r2SCAN predicts that Pd3Au12Zn [P4/mmm, #123] has an energy above hull of 27 meV/atom, a cohesive energy of 3.53 eV/atom, a states at Fermi level of 0.33 per eV per atom, an unenhanced Sommerfeld coefficient of 12.3 mJ/(mol K²), a density of 17.01 g/cm³ and a formation energy with spin-orbit coupling of -0.105 eV/atom.

r2SCAN predicts that Cr2MnIr9 [P-1, #2] has an energy above hull of 96 meV/atom, a cohesive energy of 6.35 eV/atom, a states at Fermi level of 0.77 per eV per atom, an unenhanced Sommerfeld coefficient of 21.8 mJ/(mol K²), a density of 18.79 g/cm³ and a formation energy with spin-orbit coupling of -0.158 eV/atom.

r2SCAN predicts that YMgPd6 [P4/mmm, #123] has an energy above hull of 16 meV/atom, a cohesive energy of 4.47 eV/atom, a states at Fermi level of 0.85 per eV per atom, an unenhanced Sommerfeld coefficient of 16.08 mJ/(mol K²) and a density of 9.62 g/cm³.

PBEsol+DMFT gives V2In2N [R-3m, #166] an electronic heat capacity coefficient γ of 11.570 mJ/(mol K²).

PBEsol+DMFT predicts that TiNiCuAl [F-43m, #216] (at 8 GPa) has an electronic heat capacity coefficient γ of 5.136 mJ/(mol K²).

r2SCAN gives BaZnSi [Pmmm, #47] an energy above hull of 43 meV/atom, a cohesive energy of 3.15 eV/atom, a states at Fermi level of 0.37 per eV per atom, an unenhanced Sommerfeld coefficient of 2.58 mJ/(mol K²) and a density of 4.77 g/cm³.

PBEsol+DMFT predicts that Hf3TiN2 [Amm2, #38] has an electronic heat capacity coefficient γ of 6.966 mJ/(mol K²).

r2SCAN+U gives Ruddlesden-Popper Sr3Mn2O7 a vibrational entropy (50 K) of 10 J/(mol K), a vibrational entropy (100 K) of 53 J/(mol K), a vibrational entropy (200 K) of 155 J/(mol K), a vibrational entropy (298 K) of 244 J/(mol K), a vibrational entropy (600 K) of 428 J/(mol K) and a vibrational entropy (1000 K) of 576 J/(mol K).